Calculated properties

We ran DFT (r2SCAN) on ν-DyBO3 and found that its bulk modulus is 113 GPa.